DFT results

Crystal  Symmetry  Method  Result
tetragonal Ag2ScGaSe4  No. 82  r²SCAN  powder SHG coefficient 42.3 pm/V; maximum SHG coefficient d for parallel pump and harmonic polarizations 57.8 pm/V; Miller coefficient 0.201 pm/V
hexagonal BaMgCd  No. 187  SG4  DOS near EF (about ±0.2 eV) 0.800 states/eV per atom; mean Fermi velocity ⟨vF⟩ 4.203 10⁵ m/s; directionally averaged bare plasma frequency 3.802 eV; ab-plane unscreened plasma frequency 4.145 eV; c-axis Drude plasma frequency 3.001 eV; direction-averaged ρλ 18.09 10⁻¹⁶ Ω m²